With r²SCAN, we obtain for the interface between Ti5Si3 and Cd2SeTe(001) a specific interfacial energy of 0.375 J m-2.